Simulation summary

crystal  space group  case  theory  remark  result
Hf₂MnIr₂PtAl₂  P-4m2  -  PBEsol+DMFT  -  coefficient of the T-linear term in the electronic heat capacity 7.304 mJ/(mol K²)
Ta₂Mo₉  C2/m  -  DFT-r2SCAN  -  energy above the convex hull 1 meV atom⁻¹; cohesive energy 6.16 eV/atom; DOS at EF 0.47 per eV per atom; unenhanced Sommerfeld coefficient γ 12.1 mJ/(mol K²); density 11.56 g/cm³; ΔEf with SOC -0.106 eV/atom
Ca₂VO₃  P-3m1  -  harmonic phonons in HSE06 (as a correction to r2SCAN's, with PBEsol+U's Born charges)  -  vibrational entropy at 298 K (HSE06) 111.0 J/(mol K); CV (298 K, harmonic, HSE06) 122.4 J/(mol K); first phononic band gap edge ratio ω_top/ω_bottom from HSE06 (1 when there is no gap) 1; frequency of the most unstable phonon mode in HSE06 (negative, or 0 if all modes are stable) 0 cm-1; ⟨ωph⟩ (HSE06) 317 cm-1; HSE06 zero-point energy 58.9 meV atom⁻¹
Ca₈PtSn₂  C2/m  -  DFT-r2SCAN  -  energy above the convex hull 53 meV atom⁻¹; cohesive energy 3.22 eV/atom; DOS at EF 0.30 per eV per atom; unenhanced Sommerfeld coefficient γ 7.8 mJ/(mol K²); density 3.67 g/cm³; ΔEf with SOC -0.594 eV/atom
BaLa₂(Te₃O₈)(TeO₃)₂  C2/c  -  DFT-r2SCAN  -  CV at 50 K 119 J/(mol K); CV at 100 K 242 J/(mol K); CV at 200 K 374 J/(mol K); CV at 298 K 440 J/(mol K); CV at 600 K 515 J/(mol K); CV at 1000 K 535 J/(mol K)
BaNb4O6  P4/mmm  -  PBEsol+DMFT  -  coefficient of the T-linear term in the electronic heat capacity 8.18 mJ/(mol K²)
La₄CoSn₈  Pmm2  -  DFT-r2SCAN  -  energy above the convex hull 17 meV atom⁻¹; cohesive energy 4.23 eV/atom; DOS at EF 0.40 per eV per atom; unenhanced Sommerfeld coefficient γ 12.2 mJ/(mol K²); density 7.05 g/cm³; ΔEf with SOC -0.657 eV/atom
Sr₂ZnIrO₆  I4/m  -  DFT-r2SCAN  -  CV at 50 K 45 J/(mol K); CV at 100 K 104 J/(mol K); CV at 200 K 172 J/(mol K); CV at 298 K 204 J/(mol K); CV at 600 K 235 J/(mol K); CV at 1000 K 244 J/(mol K)
MgPt₃O₆  C2/m  -  harmonic phonons in HSE06 (as a correction to r2SCAN's)  -  vibrational entropy at 298 K (HSE06) 173 J/(mol K); CV (298 K, harmonic, HSE06) 179 J/(mol K); first phononic band gap edge ratio ω_top/ω_bottom from HSE06 (1 when there is no gap) 1.04; HSE06 hybrid-functional frequency of the top Gamma-point mode excluding the LO shift 662 cm-1; frequency of the most unstable phonon mode in HSE06 (negative, or 0 if all modes are stable) 0 cm-1; lowest HSE06 optical phonon frequency at Γ (negative if imaginary) 109 cm-1
a-Fe–Si–B–P (63 at.% Fe, 14 at.% Si, 5 at.% B and 18 at.% P)  -  -  DFT-r2SCAN  a learned potential made the glass  vibrational entropy at 300 K 3.08 k_B per atom; ZPE 46.1 meV atom⁻¹
CaFeF₄  C2/c  -  r2SCAN+U  -  entropy of lattice vibrations at 50 K 8.4 J/(mol K); entropy of lattice vibrations at 100 K 36.6 J/(mol K); entropy of lattice vibrations at 200 K 98.4 J/(mol K); entropy of lattice vibrations at 298 K 147.0 J/(mol K); entropy of lattice vibrations at 600 K 243.6 J/(mol K); entropy of lattice vibrations at 1000 K 318.6 J/(mol K)
LaMo₂Si₂C  P4/mmm  -  PBEsol+DMFT  -  coefficient of the T-linear term in the electronic heat capacity 8.190 mJ/(mol K²)
PdGeF₆  P-31c  -  DFT-r2SCAN  -  CV at 50 K 28.8 J/(mol K); CV at 100 K 72.8 J/(mol K); CV at 200 K 132.8 J/(mol K); CV at 298 K 161.6 J/(mol K); CV at 600 K 188.0 J/(mol K); CV at 1000 K 195.2 J/(mol K)
amorphous Hf70La23Al7 oxynitride with 43% N  -  -  r2SCAN+rVV10  a learned potential made the glass  vibrational entropy at 300 K 2.63 k_B per atom; ZPE 64.6 meV atom⁻¹
Sr3MnN3  P63/m  +1% biaxial strain in the (0001) plane  PBEsol+DMFT  -  coefficient of the T-linear term in the electronic heat capacity 46.032 mJ/(mol K²)
Sc₄CoAg₃  P4/mmm  -  PBEsol+DMFT  -  coefficient of the T-linear term in the electronic heat capacity 19.064 mJ/(mol K²)
hexagonal Li3P  P63/mmc  -  PET-OMAD-S (machine-learned potential)  -  standard entropy at 298.15 K 78.96 J/(mol K)
NbRuAl  Cmcm  in the ZrRuAl lattice  PBEsol+DMFT  -  coefficient of the T-linear term in the electronic heat capacity 4.146 mJ/(mol K²)
La₆Pd₂C  P2₁/c  -  DFT-r2SCAN  -  energy above the convex hull 21 meV atom⁻¹; cohesive energy 4.82 eV/atom; DOS at EF 0.92 per eV per atom; unenhanced Sommerfeld coefficient γ 19.53 mJ/(mol K²); density 6.66 g/cm³
AgMgGaTe₃  Cm  -  r2SCAN+rVV10  -  entropy of lattice vibrations at 50 K 52.2 J/(mol K); entropy of lattice vibrations at 100 K 113.4 J/(mol K); entropy of lattice vibrations at 200 K 199.8 J/(mol K); entropy of lattice vibrations at 298 K 256.2 J/(mol K); entropy of lattice vibrations at 600 K 358.2 J/(mol K); entropy of lattice vibrations at 1000 K 434.4 J/(mol K)
LaRu₂Si₂B  P4/mmm  -  PBEsol+DMFT  -  coefficient of the T-linear term in the electronic heat capacity 5.358 mJ/(mol K²)
YMgRh4Al2  P4/mmm  -  DFT-r2SCAN  -  energy above the convex hull 75 meV atom⁻¹; cohesive energy 5.25 eV/atom; DOS at EF 0.23 per eV per atom; unenhanced Sommerfeld coefficient γ 4.40 mJ/(mol K²); density 7.93 g/cm³
CaZnGa₂Al  I-4m2  -  DFT-r2SCAN  -  energy above the convex hull 0.0 meV atom⁻¹; cohesive energy 3.00 eV/atom; DOS at EF 0.18 per eV per atom; unenhanced Sommerfeld coefficient γ 2.15 mJ/(mol K²); density 4.73 g/cm³
MgNb₂B₆  P6/mmm  -  PBEsol+DMFT  -  coefficient of the T-linear term in the electronic heat capacity 4.131 mJ/(mol K²)
B₂PSb  I-42d  -  DFT-r2SCAN  -  standard entropy at 298.15 K 60.04 J/(mol K)
Ca₄OCl₆  P6₃mc  -  DFT-r2SCAN  -  CV at 50 K 73 J/(mol K); CV at 100 K 165 J/(mol K); CV at 200 K 233 J/(mol K); CV at 298 K 254 J/(mol K); CV at 600 K 268 J/(mol K); CV at 1000 K 273 J/(mol K)
Zr₂Cu₃Zn₄  Fmmm  -  DFT-r2SCAN  -  energy above the convex hull 99 meV atom⁻¹; cohesive energy 3.39 eV/atom; DOS at EF 0.57 per eV per atom; unenhanced Sommerfeld coefficient γ 12.06 mJ/(mol K²); density 7.80 g/cm³
K3Co2Cl8  P-1  -  r2SCAN+U+rVV10  -  energy above the convex hull 61 meV atom⁻¹; DOS at EF 0.51 per eV per atom; unenhanced Sommerfeld coefficient γ 15.5 mJ/(mol K²); density 2.42 g/cm³
amorphous Si56B44 oxynitride with 22% N  -  -  r2SCAN+rVV10  a learned potential made the glass  vibrational entropy at 300 K 1.52 k_B per atom; ZPE 117 meV atom⁻¹
Zr6Si2P  P-62m  -  DFT-r2SCAN  -  energy above the convex hull 17 meV atom⁻¹; cohesive energy 6.14 eV/atom; DOS at EF 0.26 per eV per atom; unenhanced Sommerfeld coefficient γ 5.49 mJ/(mol K²); density 6.04 g/cm³
Ni₂MnSe₄  C2/m  -  DFT-r2SCAN  -  energy above the convex hull 57 meV atom⁻¹; cohesive energy 3.70 eV/atom; DOS at EF 0.49 per eV per atom; unenhanced Sommerfeld coefficient γ 8.05 mJ/(mol K²); density 6.34 g/cm³
Ba₃Au₄Ga₄  Immm  -  DFT-r2SCAN  -  energy above the convex hull 39 meV atom⁻¹; cohesive energy 3.49 eV/atom; DOS at EF 0.62 per eV per atom; unenhanced Sommerfeld coefficient γ 16.2 mJ/(mol K²); density 8.64 g/cm³; ΔEf with SOC -0.669 eV/atom